DFT results

Formula  Case  Theory  Remark  300 K emission peak width (FWHM) for capture of a CBM electron by the 0 charge state [eV]
stibnite (antimony sulfide)  Sn at the Sb position (Sn_Sb), site 4c at 0.35 0.25 0.96  r2SCAN+rVV10 with HSE06 band edges  further charges may be stable  0.38